DFT results

Calculations on Cd₂MgO₂S₂Zn (Amm2, #38) with DFT (PBEsol) yield a unit-cell volume (16 atoms) of 301.4 Å³.